According to r2SCAN, Mg3SeS2 (Cc) has an elastic constant C11 of 89.9 GPa, an elastic constant C12 of 42.6 GPa, an elastic constant C13 of 36.1 GPa, an elastic constant C22 of 89.7 GPa, an elastic constant C23 of 36.4 GPa and an elastic constant C33 of 95.9 GPa.